DFT results

- Ba1 Mg1 O6 Sr1 Te1 (F-43m), N substitutional on O (N_O), 16.7% N: r2SCAN total spin magnetic moment of the cell 1 Bohr magnetons, largest local spin magnetic moment μ_spin 0.302 Bohr magnetons
- K2BaBr4 (I-42d): HSEsol E_form -2.1 eV per atom